Within DFT (r2SCAN), tetragonal GaOF in #92 is found to have a bulk modulus of 60.1 GPa.
Within DFT (r2SCAN), tetragonal FeMgYLa2 in #123 is found to have a bulk modulus of 37.1 GPa.
triclinic C8H12Cd2O11 in #2 was studied in r²SCAN+rVV10, where its bulk modulus equals 30.5 GPa.
Within r²SCAN+rVV10, tetragonal SmOBr in #129 is found to have a bulk modulus of 20.2 GPa.
Within DFT (r2SCAN), tetragonal TaZr4C4 in #87 is found to have a bulk modulus of 202 GPa.
TiV5C4 in C2/m was studied in DFT (r2SCAN), where its bulk modulus equals 232 GPa.
Experimentally, Al2ZnSe4 (defect chalcopyrite, I-4) has a bulk modulus of 43.7 GPa (second-order Birch-Murnaghan fit, high-pressure X-ray diffraction). Within DFT (r2SCAN), spinel Al2ZnSe4 is found to have a bulk modulus of 75.8 GPa.
Within DFT (r2SCAN), YCuSnSe2S in Cmcm is found to have a bulk modulus of 58.8 GPa.
Within DFT (r2SCAN), cubic Ni6Ca3Ge2 in #229 is found to have a bulk modulus of 94.1 GPa.
tetragonal CuAgLa2O2Te2 in #115 was studied in DFT (r2SCAN), where its bulk modulus equals 67.4 GPa.
Y3CoAl3Sn2 in P-62m was studied in DFT (r2SCAN), where its bulk modulus equals 78.5 GPa.
hexagonal Nb4TiS8 in #194 was studied in DFT (r2SCAN), where its bulk modulus equals 83.0 GPa.
hexagonal Al3RuZr3Si2 in #189 was studied in DFT (r2SCAN), where its bulk modulus equals 143 GPa.
Within DFT (r2SCAN), orthorhombic Ru4TiBa10O20 in #42 is found to have a bulk modulus of 112 GPa.